Calculated properties

KNa2Li(SO4)2 [No. 143] by DFT-r2SCAN => cell volume 175.1 Å³, number of formula units Z 1
Mo4C3 [No. 139] by MACE-MPA-0 (machine-learned potential) => cell volume 158.1 Å³, number of atoms in the cell 14, volume per atom 11.29 Å³
Ni3Fe2O6 [C2/m] by r2SCAN+U => cell volume (Z = 2) 218.2 Å³
HfZrNb2N4 [No. 187] by DFT-PBE => cell volume 91.07 Å³, number of formula units Z 1, volume per atom 11.38 Å³
bcc Bi by r2SCAN+rVV10 => cell volume (2 atoms) 61.30 Å³
MgHfNi2 [No. 65] by SOGGA => cell volume 119.2 Å³, number of atoms in the cell 8
HfGe [Fm-3m] by DFT (LDA) => cell volume 148.9 Å³, number of atoms in the cell 8
YbCl2 [P42/mnm] by DFT-r2SCAN => cell volume 170.4 Å³, number of formula units Z 2, volume per atom 28.40 Å³
Mn2Ga2Se5 [No. 164] by rVV10 (remark: not the ground state) => cell volume (Z = 1) 213.9 Å³, volume per atom 23.77 Å³
BaSbO2(OH)3 [No. 2] by DFT-PBE => cell volume (Z = 2) 256.4 Å³
gamma-TiAl by PW91 => cell volume 32.39 Å³, number of formula units Z 1, volume per atom 16.19 Å³
YSiTe3 [R-3] by r2SCAN+rVV10 => cell volume (hexagonal axes, 30 atoms) 993.6 Å³